sodium plutonium chloride (Na3PuCl8) (space group P2, No. 3) | r2SCAN+U | calculated minimum direct energy gap: 1.40 eV